Q: What does r2SCAN+U give for alpha-MnMoO4 in C2/m?
A: The net magnetic moment is 0.00 μB per atom.

Q: What does r²SCAN give for VCrPd14 in #123?
A: The states at the Fermi level is 1.23 per eV per atom.

Task: estimate the PET-MAD-S 1.6+D3(BJ) (machine-learned potential) result for C4H10N2O4 in #56 ((010)-plane biaxial strain: +2%).
Answer: energy relative to the unstrained cell 0.502 meV/atom and mean in-plane stress, positive in tension 0.456 GPa

Task: estimate the r²SCAN result for YIrIn2 in #63.
Answer: field gradient Vzz (Y) 10.6 ×10²¹ V/m², field gradient's asymmetry (Y) 0.86, field gradient Vzz (In) 9.40 ×10²¹ V/m², field gradient's asymmetry (In) 0.37, quadrupole coupling size (In) 176 MHz and highest NQR line (In) 28.9 MHz

Task: estimate the HSE06+BSE result for Be2CdZn2S5 in #160 (P = 16 GPa).
Answer: binding energy of the lowest direct exciton 0.288 eV, energy of the lowest bright exciton 3.080 eV and refractive index at 589 nm with excitons 2.488

Task: estimate the r2SCAN+rVV10 result for CrTi2Te6 in #164.
Answer: site moments (Cr) 2.97 μB

Task: estimate the r²SCAN result for the (001) face of CaAg2 in #74 (top layer Ca, then 2 Ag).
Answer: work function 2.72 eV

Q: What does r2SCAN+rVV10 give for C9H6Cu3O9 in #11?
A: The elastic constant (C46) is 14.7 GPa.

Task: estimate the r²SCAN result for MgNi2Sn4 in #166.
Answer: colour CIELAB (L*) 81, colour CIELAB (a*) -3, colour CIELAB (b*) 2 and colour CIELAB (C*) 4

Task: estimate the r2SCAN+rVV10 with HSE06 band edges result for paraelectric BaAl2O4(0001)/monoclinic La2Si2O7(001).
Answer: valence offset (film less substrate) 0.06 eV and conduction offset (film less substrate) -1.25 eV

Q: What does r²SCAN give for Fe3Co4Al in #123?
A: The plasma frequency is 5.64 eV, the rms Fermi velocity is 8.82 ×10⁵ m/s, the resistivity times mean free path is 14.5 ×10⁻¹⁶ Ω m², the lowest plasma frequency is 5.55 eV, the highest plasma frequency is 5.81 eV and the resistivity times mean free path along best axis is 14.4 ×10⁻¹⁶ Ω m².

Q: What does r²SCAN give for LaYO2Se in #11 (calculated at 300 K)?
A: The frequency below which heat is carried in 100 nm grains (50%) is 79 cm-1 and the frequency below which heat is carried in 100 nm grains (90%) is 335 cm-1.

Q: What does r2SCAN+U give for Li2SrPuBr8 in P-1?
A: The site moments (Pu) is 4.04 μB.

Task: estimate the r²SCAN result for ScZr3Co8 in #160.
Answer: volume 13.8 Å³ per atom

Task: estimate the r²SCAN result for CuAuAl2Se4 in #82.
Answer: volume 22.8 Å³ per atom

Q: What does r²SCAN give for SrGa2Sb2O7 in #155?
A: The quadrupole coupling size (Ga) is 2.70 MHz, the highest NQR line (Ga) is 1.35 MHz, the field gradient Vzz (Sb) is -34.3 ×10²¹ V/m², the field gradient's asymmetry (Sb) is 0.00, the quadrupole coupling size (Sb) is 450 MHz and the highest NQR line (Sb) is 135 MHz.

Q: What does r²SCAN give for beta-zinc borate phosphate?
A: The distance to the next valence band is 0.00 eV.

Task: estimate the r²SCAN result for Sr2Sn(OH)8 in #14.
Answer: electron Frohlich coupling 2.75, electron polaron binding 151 meV, electron polaron mass 0.79 m_e and mean longitudinal polar phonon 53 meV

Q: What does r2SCAN+U+rVV10 give for ZnMn5Cl12 in #12?
A: The formation energy is -1.58 eV per atom.

Task: estimate the r2SCAN+U result for Ca2BiMnO6 in C2/m.
Answer: formation energy -2.25 eV per atom

Task: estimate the r2SCAN+rVV10 result for LiTl2SnBr5 in #36.
Answer: mean Bader charge (Li) 0.89 e, mean Bader charge (Tl) 0.69 e, mean Bader charge (Sn) 1.18 e and mean Bader charge (Br) -0.69 e

Q: What does r²SCAN give for Sr4Ag2In in #166?
A: The electrons per atom (filled shells, Ag 4d) is 9.9, the band centre from the Fermi level (filled shells, Ag 4d) is -4.70 eV, the electrons per atom (filled shells, In 5s) is 1.7, the band centre from the Fermi level (filled shells, In 5s) is -5.00 eV, the electrons per atom (filled shells, In 5p) is 3.4 and the band centre from the Fermi level (filled shells, In 5p) is -0.88 eV.

Task: estimate the r²SCAN result for amorphous Fe68B16Si16 (remark: a learned potential made the glass).
Answer: density 6.82 g/cm³

Q: What does r²SCAN give for ScZr7 in #71?
A: The lattice constant a is 3.170 Å, the lattice constant b is 9.914 Å and the lattice constant c is 11.97 Å.

Q: What does HSE06 + spin-orbit coupling give for hole carriers in lithium lanthanum polyphosphate in #15 (remark: The holes are so heavy that they may hop rather than move in bands, which the calculation assumes)?
A: The Seebeck coefficient at 300 K (doping 1e+18 per cm³) is 820 μV/K, the Seebeck coefficient at 300 K (doping 1e+19 per cm³) is 622 μV/K, the Seebeck coefficient at 300 K (doping 1e+20 per cm³) is 424 μV/K and the Seebeck coefficient at 300 K (doping 1e+21 per cm³) is 225 μV/K.

Q: What does r²SCAN give for trirutile zinc antimonate?
A: The electrons per atom (filled shells, O 2p) is 5.1 and the band centre from the valence band top (filled shells, O 2p) is -2.77 eV.

Q: What does r2SCAN+rVV10 give for AgMgGaTe3 in #8 (calculated at 300 K)?
A: The lattice thermal conductivity within one 100 nm grain (a) is 0.91 W/(m K), the lattice thermal conductivity within one 100 nm grain (b) is 1.8 W/(m K) and the lattice thermal conductivity within one 100 nm grain (c) is 0.86 W/(m K).

Q: What does r²SCAN give for Sr2MgPt4Al3 in P-4m2?
A: The bulk modulus is 97 GPa.

Q: What does r²SCAN give for Sc6RhAl5 in #65?
A: The interband ε2 (3 eV) is 14 and the interband ε2 (5 eV) is 7.3.

Task: estimate the r2SCAN+rVV10 result for In3AsP2 in #9.
Answer: mean on site force constant (In) 139 N/m, mean on site force constant (As) 160 N/m and mean on site force constant (P) 164 N/m

Q: What does r2SCAN + spin-orbit coupling give for hole carriers in Ca3Ga2P4 in #15?
A: The Seebeck coefficient at 900 K (doping 1e+18 per cm³) is 535 μV/K, the Seebeck coefficient at 900 K (doping 1e+19 per cm³) is 340 μV/K, the Seebeck coefficient at 900 K (doping 1e+20 per cm³) is 166 μV/K and the Seebeck coefficient at 900 K (doping 1e+21 per cm³) is 72 μV/K.

Q: What does MACE-MPA-0 (machine-learned potential) give for BaScCoO6 in P312?
A: The elastic constant C44 is 30.78 GPa, the Poisson's ratio (Hill average) is 0.400, the longitudinal speed of sound in a polycrystal is 5.255 km/s, the transverse speed of sound in a polycrystal is 2.146 km/s and the elastic Debye temperature is 295.4 K.